BaCu$_{4}$SbAs$_{2}$ [P4/mmm]
functional: DFT-r2SCAN
avg. Bader charge (Ba): 1.34 e
avg. Bader charge (Cu): 0.12 e
avg. Bader charge (Sb): -0.11 e
avg. Bader charge (As): -0.86 e

Ti$_{5}$Ge$_{2}$Sb [I4/mcm]
functional: DFT-r2SCAN
avg. Bader charge (Ti): 1.03 e
avg. Bader charge (Ge): -1.64 e
avg. Bader charge (Sb): -1.85 e

ScRhGa [P$\bar{6}$2m]
functional: DFT-r2SCAN
avg. Bader charge (Sc): 1.59 e
avg. Bader charge (Rh): -1.53 e
avg. Bader charge (Ga): -0.06 e

La$_{6}$Ru$_{3}$Bi [P2$_{1}$/m]
functional: DFT-r2SCAN
avg. Bader charge (La): 1.15 e
avg. Bader charge (Ru): -1.79 e
avg. Bader charge (Bi): -1.55 e

Rh$_{4}$SnAs$_{3}$ [Imm2]
functional: DFT-r2SCAN
avg. Bader charge (Rh): -0.21 e
avg. Bader charge (Sn): 0.68 e
avg. Bader charge (As): 0.06 e

Na$_{2}$BaPbO$_{4}$ [I$\bar{4}$2m]
functional: DFT-r2SCAN
avg. Bader charge (Na): 0.86 e
avg. Bader charge (Ba): 1.57 e
avg. Bader charge (Pb): 1.85 e
avg. Bader charge (O): -1.28 e

Y$_{6}$Mg$_{5}$Sn [Cmmm]
functional: DFT-r2SCAN
avg. Bader charge (Y): 1.10 e
avg. Bader charge (Mg): -0.83 e
avg. Bader charge (Sn): -2.46 e

CaCr(PO4)2 [P-3]
functional: r2SCAN+U
avg. Bader charge (Ca): 1.71 e
avg. Bader charge (Cr): 2.20 e
avg. Bader charge (P): 3.88 e
avg. Bader charge (O): -1.46 e

Pd7AuP2 [I4/mmm]
functional: DFT-r2SCAN
avg. Bader charge (Pd): 0.01 e
avg. Bader charge (Au): -0.21 e
avg. Bader charge (P): 0.07 e

Zr$_{4}$Ti$_{3}$ [P6$_{3}$/m]
functional: DFT-r2SCAN
avg. Bader charge (Zr): -0.04 e
avg. Bader charge (Ti): 0.07 e

Na$_{2}$TiO$_{2}$S [C2/c]
functional: DFT-r2SCAN
avg. Bader charge (Na): 0.87 e
avg. Bader charge (Ti): 2.17 e
avg. Bader charge (O): -1.28 e
avg. Bader charge (S): -1.36 e

Ca2Cu7Ga [P-4m2]
functional: DFT-r2SCAN
avg. Bader charge (Ca): 1.41 e
avg. Bader charge (Cu): -0.40 e
avg. Bader charge (Ga): -0.03 e

Sr$_{5}$Pt$_{19}$ [R$\bar{3}$m]
functional: DFT-r2SCAN
avg. Bader charge (Sr): 1.44 e
avg. Bader charge (Pt): -0.38 e

CaCu3O4 [Cmmm]
functional: r2SCAN+U
avg. Bader charge (Ca): 1.60 e
avg. Bader charge (Cu): 1.10 e
avg. Bader charge (O): -1.22 e

BaMo2O4(PO4)2 [P21/c]
functional: DFT-r2SCAN
avg. Bader charge (Ba): 1.74 e
avg. Bader charge (Mo): 2.85 e
avg. Bader charge (P): 3.88 e
avg. Bader charge (O): -1.27 e

Ba$_{2}$MgSn$_{6}$ [P$\bar{3}$m1]
functional: DFT-r2SCAN
avg. Bader charge (Ba): 1.22 e
avg. Bader charge (Mg): 1.43 e
avg. Bader charge (Sn): -0.65 e

BiGa$_{2}$AlS$_{6}$ [C2/c]
functional: DFT-r2SCAN
avg. Bader charge (Bi): 1.45 e
avg. Bader charge (Ga): 1.35 e
avg. Bader charge (Al): 2.33 e
avg. Bader charge (S): -1.08 e

Ba$_{3}$In$_{4}$Sn$_{7}$ [C2/m]
functional: DFT-r2SCAN
avg. Bader charge (Ba): 1.24 e
avg. Bader charge (In): -0.14 e
avg. Bader charge (Sn): -0.45 e

Ta2Fe [I4/mmm]
functional: DFT-r2SCAN
avg. Bader charge (Ta): 0.39 e
avg. Bader charge (Fe): -0.77 e

PdVSe$_{4}$ [Cm]
functional: r2SCAN+rVV10
avg. Bader charge (Pd): 0.24 e
avg. Bader charge (V): 1.42 e
avg. Bader charge (Se): -0.41 e

Mg$_{2}$RhHg$_{2}$ [I4/mmm]
functional: DFT-r2SCAN
avg. Bader charge (Mg): 1.58 e
avg. Bader charge (Rh): -2.10 e
avg. Bader charge (Hg): -0.52 e

Mg$_{6}$AlSn [Amm2]
functional: DFT-r2SCAN
avg. Bader charge (Mg): 1.20 e
avg. Bader charge (Al): -2.37 e
avg. Bader charge (Sn): -2.63 e

CaNi2Ga5 [Immm]
functional: DFT-r2SCAN
avg. Bader charge (Ca): 1.41 e
avg. Bader charge (Ni): -0.72 e
avg. Bader charge (Ga): 0.01 e

Ti$_{3}$Mn$_{2}$Ge$_{3}$ [P6$_{3}$/mcm]
functional: DFT-r2SCAN
avg. Bader charge (Ti): 1.13 e
avg. Bader charge (Mn): 0.40 e
avg. Bader charge (Ge): -1.40 e